## amorphous Ba0.7Nb0.3O1.45 on GaN
r2SCAN with hybrid band edges results
remark: a learned potential made the glass
hole barrier: 0.288 eV

## BiGa deposited on amorphous SiO2
r2SCAN with HSE06 band edges results
remark: a learned potential made the glass; doubtful
hole barrier: 5.026 eV

## Ir3Ta on amorphous HfO2
r2SCAN with HSE06 band edges results
remark: a learned potential made the glass; doubtful
hole barrier: 3.476 eV

## Pt3Ru deposited on amorphous Al2O3
r2SCAN with HSE06 band edges results
remark: a learned potential made the glass; doubtful
hole barrier: 3.077 eV

## Au3Tc deposited on amorphous ZrO2
r2SCAN with HSE06 band edges results
remark: a learned potential made the glass; doubtful
hole barrier: 3.21 eV

## Tl deposited on amorphous SiO2
r2SCAN with HSE06 band edges results
remark: a learned potential made the glass; doubtful
hole barrier: 5.64 eV

## crystalline TaC deposited on amorphous Al2O3
r2SCAN with HSE06 band edges results
remark: a learned potential made the glass; doubtful
hole barrier: 4.597 eV

## AlY deposited on amorphous Al2O3
r2SCAN with HSE06 band edges results
remark: a learned potential made the glass; doubtful
hole barrier: 4.89 eV

## crystalline Zr3NbN4 deposited on amorphous HfO2, with 2 O/nm² at the interface
r2SCAN with HSE06 band edges results
remark: a learned potential made the glass; doubtful
hole barrier: 3.784 eV

## Zn deposited on amorphous HfO2
r2SCAN with HSE06 band edges results
remark: a learned potential made the glass; doubtful
hole barrier: 4.001 eV

## crystalline MoNbN2 deposited on amorphous HfSiO4, with 7 O/nm² at the interface
r2SCAN with HSE06 band edges results
remark: a learned potential made the glass; doubtful
hole barrier: 2.628 eV

## PtTi deposited on amorphous HfO2
r2SCAN with HSE06 band edges results
remark: a learned potential made the glass; doubtful
hole barrier: 4.09 eV

## crystalline MoAlC2 deposited on amorphous HfO2
r2SCAN with HSE06 band edges results
remark: a learned potential made the glass; doubtful
hole barrier: 4.313 eV

## Tm contact on ZnO(10-10)
r2SCAN with HSE06 band edges results
remark: this method failed its lab check; 4f levels left out
hole barrier: 2.50 eV

## crystalline NbTaC2 deposited on amorphous HfO2
r2SCAN with HSE06 band edges results
remark: a learned potential made the glass; doubtful
hole barrier: 3.743 eV

## crystalline Mo3TaN4 deposited on amorphous HfO2
r2SCAN with HSE06 band edges results
remark: a learned potential made the glass; doubtful
hole barrier: 4.114 eV

## amorphous Hf0.9Zr0.1O2/4H-SiC insulator-semiconductor interface
r2SCAN with hybrid band edges results
remark: a learned potential made the glass
hole barrier: 2.053 eV

## Hf3Ru deposited on amorphous Al2O3
r2SCAN with HSE06 band edges results
remark: a learned potential made the glass; doubtful
hole barrier: 4.63 eV

## BiOBr monolayer contacted by Ti3C2Cl2
r2SCAN+rVV10 with HSE06 band edges results
remark: this method failed a lab check: a barrier's change between two contacts, against spectra
hole barrier: 3.229 eV

## Mo3La on amorphous SiO2
r2SCAN with HSE06 band edges results
remark: a learned potential made the glass; doubtful
hole barrier: 5.97 eV

## Ga3Ag on amorphous SiO2
r2SCAN with HSE06 band edges results
remark: a learned potential made the glass; doubtful
hole barrier: 5.14 eV

## Zr3Ca deposited on amorphous HfO2
r2SCAN with HSE06 band edges results
remark: a learned potential made the glass; doubtful
hole barrier: 4.59 eV

## Nb3Au deposited on amorphous HfSiO4
r2SCAN with HSE06 band edges results
remark: a learned potential made the glass; doubtful
hole barrier: 4.535 eV

## largely disordered La deposited on amorphous HfO2
r2SCAN with HSE06 band edges results
remark: a learned potential made the glass; doubtful
hole barrier: 4.545 eV